DFT results

According to r2SCAN+rVV10, pavonite (AgBi3S5) has a total spin moment of 0.00 μB per formula unit.
At the r²SCAN level, CsLaSe6 (P4/nbm, tetragonal) shows a total spin moment of 0.00 μB per formula unit.
According to r²SCAN, B2BeIr2 (I4/mmm, tetragonal) has a total spin moment of 0.00 μB per formula unit.
At the r²SCAN level, BaO (R-3, rhombohedral) shows a total spin moment of 0.00 μB per formula unit.
At the r2SCAN+U level, Ga2Mn3O12Si3 garnet (remark: the magnetic order is undecided) shows a total spin moment of 0.00 μB per formula unit.
At the r²SCAN level, Cl2HRb (I4/mcm, tetragonal) shows a total spin moment of 0.00 μB per formula unit.
At the AM05+SOC level, AlFePt (P6_3/mmc, hexagonal) shows a total spin moment of 2.69 μB per formula unit.
At the PBEsol+U level, CuEuFS (P4/nmm, tetragonal) shows a total spin moment of 7.00 μB per formula unit.
At the r2SCAN+rVV10 level, AmRbTe4 (P4/nbm, tetragonal) shows a total spin moment of 6.29 μB per formula unit.
At the r2SCAN+rVV10 level, AuSbS3 (P21/m) shows a total spin moment of 0.00 μB per formula unit.
At the r²SCAN level, Fe6Co3Si2Ge (C2/m) (remark: another spin order may be lower) shows a total spin moment of 20.11 μB per formula unit.
According to rev-vdW-DF2, Al2CS (R-3m, rhombohedral) has a total spin moment of 0.00 μB per formula unit.